First-principles data

zinc-blende gallium(III) antimonide in F-43m
functional: CHGNet 0.3.0+D3(BJ) (machine-learned potential)
unit cell volume: 226.5 Å³
number of atoms in the cell: 8

cubic ordered Ge0.875Si0.125 in P-43m
functional: GFN1-xTB (tight binding)
conventional cell volume: 192.2 Å³
number of atoms in the cell: 8
volume per atom: 24.03 Å³

orthorhombic V3GaC in Cmcm
functional: r2SCAN meta-GGA
volume of the unit cell (Z = 4): 239.8 Å³
volume per atom: 11.99 Å³

Cd5S3SeTe in Imm2
functional: PET-OMat-S+D3(BJ) (machine-learned potential)
volume of the conventional unit cell: 552.4 Å³
number of formula units Z: 2

orthorhombic Zr2HfTiO8 in Immm
functional: DFT-LDA
cell volume: 283.0 Å³
number of formula units Z: 2
volume per atom: 11.79 Å³

tetragonal strontium squarate in I4/mcm
functional: r2SCAN meta-GGA
volume of the unit cell: 446.4 Å³
number of formula units Z: 4

orthorhombic Ba2Ag3Ga in Pmm2
functional: HSE06 hybrid DFT
conventional cell volume (6 atoms): 181.1 Å³

Ce4CBr2Cl3 in C2/m
functional: r2SCAN+U
cell volume V: 564.2 Å³
number of formula units Z: 2